crystal	space group	method	result
Ni5Zn4In	P4/mmm	r²SCAN	Ni 3d orbital occupancy per atom 9.1; centre of gravity of the occupied Ni 3d states with respect to the Fermi energy -1.78 eV; Zn 3d orbital occupancy per atom 10; centre of gravity of the occupied Zn 3d states with respect to the Fermi energy -7.41 eV; In 5s orbital occupancy per atom 1.1; centre of gravity of the occupied In 5s states with respect to the Fermi energy -6.90 eV
Al4PAs3	R3m	DD-r²SCANH	computed bandgap energy 2.27 eV